mBEEF run on Cr2InB in #194 finished: conventional cell volume = 105.8 Å³, number of formula units Z = 2
r2SCAN run on Ba(BF4)(PF6) in P-62m finished: volume of the conventional unit cell = 578.8 Å³, number of atoms in the cell = 39
r2SCAN run on CsKTe in #166 finished: unit cell volume (hexagonal axes, Z = 6) = 948.5 Å³
PBE run on SrPbSn2O6 in #38 finished: volume of the conventional unit cell (20 atoms) = 280.1 Å³
r2SCAN run on La3In2Ga3O12 in #230 finished: unit-cell volume = 2179 Å³, number of atoms in the cell = 160
MACE-MPA-0 (machine-learned potential) run on MoCo2Ag in P4/mmm finished: unit-cell volume = 54.01 Å³, number of atoms in the cell = 4
r2SCAN run on TaMn2Al5 in I4/mmm finished: volume of the conventional unit cell = 232.2 Å³, number of formula units Z = 2, volume per atom = 14.51 Å³
LAK run on PbCdS2 in #166 finished: cell volume V (hexagonal axes, Z = 3) = 294.3 Å³
r2SCAN run on LiSi11B6 in #2 finished: volume of the unit cell = 551.5 Å³, number of atoms in the cell = 36, volume per atom = 15.32 Å³
r2SCAN run on Y2NiGe6 in #38 finished: unit cell volume (18 atoms) = 343.8 Å³
r2SCAN run on SrAu2GeSn in #44 finished: volume of the conventional unit cell (Z = 2) = 230.7 Å³, volume per atom = 23.07 Å³
PBE run on Cu12Sn3Sb in #25 finished: cell volume V = 236.4 Å³, number of formula units Z = 1, volume per atom = 14.77 Å³